Simulation summary

AlGaAs2 with an AlO1.29N0.14 overlayer / dielectric-dependent PBE0 (remark: a learned potential made the glass; this method failed its lab check) / calculated insulator gap 6.479 eV
InGaAs2 with a Sc0.7Si0.3O1.65 overlayer / dielectric-dependent PBE0 (remark: a learned potential made the glass; this method failed its lab check) / calculated insulator gap 6.840 eV
amorphous PTaO5 on monolayer WSe2 / dielectric-dependent PBE0 (remark: a learned potential made the glass; this method failed its lab check) / calculated insulator gap 6.403 eV
4H-SiC with a Ta0.7La0.3O2.2 overlayer / dielectric-dependent PBE0 (remark: a learned potential made the glass) / calculated insulator gap 5.723 eV
ML MoS2 with a Ti0.9Al0.1O1.95 overlayer / dielectric-dependent PBE0 (remark: a learned potential made the glass; this method failed its lab check) / calculated insulator gap 4.754 eV
amorphous Ga0.8Si0.2O1.37N0.15 on GaN / dielectric-dependent PBE0 (remark: a learned potential made the glass) / calculated insulator gap 5.106 eV
4H-SiC with a Zr0.6Ga0.4O1.8 overlayer / dielectric-dependent PBE0 (remark: a learned potential made the glass) / calculated insulator gap 5.524 eV
amorphous Zr0.8Hf0.2O2 on InAs / dielectric-dependent PBE0 (remark: a learned potential made the glass; this method failed its lab check) / calculated insulator gap 5.525 eV
amorphous Ba0.8La0.2O1.1 on GaN / dielectric-dependent PBE0 (remark: a learned potential made the glass) / calculated insulator gap 4.205 eV
GaN with a Be0.6Hf0.4O1.4 overlayer / dielectric-dependent PBE0 (remark: a learned potential made the glass) / calculated insulator gap 6.953 eV